## Ir2NbV (No. 123)
r2SCAN meta-GGA results
calculated E_gap: 0.0 eV